{"formula": "VCoTe2", "sg": "P21/c", "xc": "r2SCAN+rVV10", "energy above the convex hull [meV/atom]": 99, "E_coh [eV per atom]": 4.04, "N(EF) [per eV per atom]": 0.25, "unrenormalized Sommerfeld coefficient γ0 [mJ/(mol K²)]": 2.32, "D_calc [g/cm³]": 6.68, "SOC-corrected formation energy [eV per atom]": -0.304}